First-principles data

Within r2SCAN+rVV10 with HSE06 band edges, a SrO2(001) (I4/mmm)/CaNb2O6(010) (Pbcn) junction is found to have a valence-band offset (SrO2 minus CaNb2O6) of 1.26 eV and a conduction-band offset (SrO2 minus CaNb2O6) of 0.68 eV. BiZn2SbO6 (space group R-3) was studied in PBEsol, where its hole effective mass (harmonic mean over directions) equals 1.297 m₀, its arithmetic mean of the Voigt and Reuss shear moduli equals 52.70 GPa, its Hill-averaged Young's modulus equals 140.4 GPa, its C11 equals 251.4 GPa and its C12 equals 119.6 GPa. Within HISS, HgZnTe2 (space group Pmn21) (at p = 1 GPa) is found to have a calculated energy gap of 1.32 eV. Within r2SCAN, a (12-32)-oriented surface of YLa3O6 (space group R-3) is found to have a γ_surf of 1.08 J/m². Within r2SCAN, a pair made of Al-site C and an O vacancy defect (C_Al–Vac_O) in sapphire (aluminium oxide) (remark: C_Al–v_O(-4) can rearrange into a lower defect; C_Al–v_O(-4) may not be converged; C_Al–v_O can rearrange into a lower defect; the host may rearrange around C_Al–v_O(-4); the host may rearrange around C_Al(-3)) is found to have a pair binding energy for C_Al³⁻ + Vac_O¹⁻ → (C_Al–Vac_O)⁴⁻ (positive if bound) of 2.07 eV. Within AFQMC on cohesion (against r2SCAN), CuCd2InS4 (space group I-42m) is found to have an auxiliary-field quantum Monte Carlo correction to the cohesive energy of 0.05 eV atom⁻¹. Within r2SCAN+U, TiMnCa2O6 (space group I4/m) is found to have a volumetric mass density of 4.31 g cm⁻³. Within PBEsol, CoNiB (space group Aem2) is found to have a V/N of 8.4 Å³/atom. NiCoFe6 (space group R-3m) was studied in r2SCAN with spin–orbit coupling, where its net spin magnetization equals 2.41 T. Within r2SCAN, NbBiBa2O6 (space group R-3) is found to have a zz component of the Ba electric-field-gradient tensor in its principal axis system of 4.69 ×10²¹ V/m², a quadrupole asymmetry parameter for barium of 0.00, a magnitude of the Ba quadrupole coupling constant of 26.7 MHz, a highest nuclear quadrupole resonance frequency of barium of 13.4 MHz, a zz component of the Bi electric-field-gradient tensor in its principal axis system of 0.62 ×10²¹ V/m² and a quadrupole asymmetry parameter for bismuth of 0.00. Within r2SCAN with spin–orbit coupling, titanium trisulfide (space group Cmcm) (remark: The undoped crystal's own electrons and holes change the coefficient by 10 μV/K or more up to 10¹⁹ per cm³ at 600 K and up to 10¹⁹ at 900 K, and the second set's often at heavier doping and lower temperature too. Those values hang on the gap, and on giving electrons and holes the same relaxation time. r2SCAN usually makes a gap too narrow. HSE06 gives these bands a gap of 1.00 eV) is found to have a thermoelectric power of the undoped crystal parallel to the a axis at room temperature of 499 μV/K, a thermoelectric power of the undoped crystal parallel to the a axis at 600 K of 302 μV/K, a thermoelectric power of the undoped crystal parallel to the a axis at 900 K of 225 μV/K, an intrinsic Sbb(300 K) of -22 μV/K, an intrinsic Sbb(600 K) of -34 μV/K and an intrinsic Sbb(900 K) of -43 μV/K. Within r2SCAN+rVV10 shifted to the HSE06 gap, BaIn2P2 (space group P21/m) is found to have a refractive index at 589 nm in a direction 15° from the a axis of 3.94, a RI at 589 nm (along b) of 4.00 and an index of refraction at 589 nm for light polarized 21° from the c-axis of 4.01. Within r2SCAN, VNa3O3S (space group R3c) is found to have a B0 of 40 GPa. a Zr3Si electrode on Al2O3 was studied in r2SCAN (remark: a learned potential made the glass), where its work function of the separated electrode equals 3.273 eV and its unrelaxed W_sep equals 2.777 J/m². BeZnS2 (space group Pmn21) was studied in r2SCAN, where its largest longitudinal piezoelectric stress constant equals 0.06 C m⁻², its maximum longitudinal piezoelectric coefficient d33* equals 0.5 pC/N, its largest shear piezoelectric strain coefficient equals 1.1 pC/N, its absolute value of the hydrostatic piezoelectric charge coefficient equals 0.1 pC/N, its longitudinal g_max equals 7.0 mV m/N and its maximum k_t² equals 0.0 %. Fe2ThSi2 (space group I4/mmm) was studied in r2SCAN (remark: metallic, and in good metals electrons carry most of the heat), where its B/G ratio equals 1.63, its longitudinal sound velocity vL equals 5.33 km s⁻¹, its transverse wave speed cT equals 3.09 km s⁻¹, its average sound velocity equals 3.43 km s⁻¹, its Debye temperature TD equals 402 K and its amorphous limit of the lattice thermal conductivity equals 0.99 W/(m·K).